rhombohedral KBe2BO3F2 (space group R-3c, #167), [11-20], [0001] shear strain component = +4.5%; DFT (PBEsol); energy relative to the unstrained cell: 1.472 meV/atom; shear stress: 0.884 GPa
β-Li3TaO4, -1% [100] uniaxial strain; r2SCAN meta-GGA; energy relative to the unstrained cell: 0.333 meV/atom; uniaxial stress, positive in tension: -0.827 GPa
ZnAl2O4 spinel (space group Fd-3m), -1.5% uniaxial strain along [110]; DFT-LDA; energy relative to the unstrained cell: 2.068 meV/atom; uniaxial stress, positive in tension: -4.576 GPa
rhombohedral PbB2SnO6 (space group R-3, #148), +3% [0001] uniaxial strain; LAK; energy relative to the unstrained cell: 2.268 meV/atom; uniaxial stress, positive in tension: 2.231 GPa